First-principles data

Holes in CsGaHP3O10 [C2] was studied in r²SCAN with spin–orbit coupling (remark: The holes are so heavy that they may hop rather than move in bands, which the calculation assumes), where its Seebeck coefficient at 900 K and a carrier concentration of 1e+18 cm⁻³ equals 842 uV/K, its Seebeck coefficient at 900 K and a carrier concentration of 1e+19 cm⁻³ equals 643 uV/K, its Seebeck coefficient at 900 K and a carrier concentration of 1e+20 cm⁻³ equals 445 uV/K and its Seebeck coefficient at 900 K and a carrier concentration of 1e+21 cm⁻³ equals 245 uV/K.
Within HSE06, CsHgTlCl6 [No. 149] (+3% strain along [11-20], no Poisson relaxation) is found to have a m_e* of 0.84 m_0.
Au in an interstitial position in ferroelectric orthorhombic hafnium oxide was studied in DD-RSH-CAM (remark: further charges may be stable), where its (1+/1-) defect level above the top of the valence band equals 4.15 eV and its (1+/1-) defect level below the bottom of the conduction band equals 3.04 eV.
Within r2SCAN, Cr2VTe4 [No. 12] is found to have a net magnetization of 0.60 T and a spin polarization at E_F of 98 %.
Within r²SCAN with HSE06 band edges, AlGaSb2(001) contacted by NiGe (remark: this method failed a lab check: a barrier's change between two contacts on one III–V crystal; this method failed a lab check: a barrier's change between two nitrides or other such compounds on Si or Ge) is found to have an n-type Schottky barrier height of 0.46 eV and a p-type Schottky barrier height of 0.39 eV.
vanadium pentoxide (V2O5) [No. 12] was studied in r²SCAN+rVV10, where its shear modulus of elasticity equals 39.7 GPa, its Young modulus equals 102 GPa, its Poisson ratio equals 0.28, its ρ equals 3.50 g/cm³, its bulk modulus −V(∂P/∂V) equals 46.5 GPa and its universal elastic anisotropy index equals 3.2. Experiment gives V2O5 (Pmmn) a bulk modulus of 50 GPa. Experiment gives V2O5 (orthorhombic, Pmmn) a density of 3.35 g/cm³ (theoretical density).
N-type conduction in Y2MgSe4 [No. 227] was studied in HSE06 with spin–orbit coupling, where its Seebeck coefficient at 300 K and a carrier concentration of 1e+18 cm⁻³ equals -362 uV/K, its Seebeck coefficient at 300 K and a carrier concentration of 1e+19 cm⁻³ equals -176 uV/K and its Seebeck coefficient at 300 K and a carrier concentration of 1e+20 cm⁻³ equals -53 uV/K.
Within r2SCAN, Mg2VSbO6 [R3] is found to have a mean atoms-in-molecules (AIM) charge on Mg of 1.76 e, a mean atoms-in-molecules (AIM) charge on V of 1.97 e, a mean atoms-in-molecules (AIM) charge on Sb of 3.02 e and a mean atoms-in-molecules (AIM) charge on O of -1.42 e.
Within r²SCAN shifted to the HSE06 gap, YAlTeO6 [No. 163] is found to have a long-wavelength refractive index of 1.82, an optical permittivity ε_opt of 3.33, a n at 589 nm of 1.85, a Δn (long-wavelength limit) of 0.033, a birefringence value (Δn) at λ = 589 nm of 0.035 and an Abbe value of 54.
Within HSE06, Sc3ZnC [Pm-3m] is found to have an E_form of -0.54 eV per atom.
Within r2SCAN, MgPb2SnS4 [No. 10] (+2.4% axial strain in the [100] direction) is found to have a cell volume per atom of 24.1 Å³ per atom.
Within LDA, MgPbSn2Se4 [No. 10] (remark: doubtful: it includes the strain energy of another functional's geometry) is found to have an E_form of -0.60 eV per atom.
RbAu3Se2 [No. 164] was studied in HSE06 with spin–orbit coupling, where its intrinsic σ/τ at 900 K equals 0.00012 ×10¹⁸ per Ω m s.
Within r²SCAN+U, Li4ZnFeO6 [No. 5] is found to have a cell volume per atom of 8.5 Å³ per atom.
KDy2Cl7 [No. 14] was studied in r²SCAN+rVV10, where its DOS effective mass m_d* of the conduction band equals 2.0 m_0, its 300 K effective density of conduction-band states N_C equals 7e+19 cm⁻³, its CB1–CB2 separation equals 0.00 eV, its m_h* equals 6.1 m_0, its valence-band density-of-states effective mass equals 5.9 m_0 and its effective density of states in the valence band at 300 K equals 3.6e+20 cm⁻³.
Sc3Pd3In2Sn [Amm2] was studied in r2SCAN, where its elastic stiffness constant C44 equals 51.3 GPa, its elastic stiffness constant C55 equals 56.2 GPa and its elastic stiffness constant C66 equals 54.9 GPa.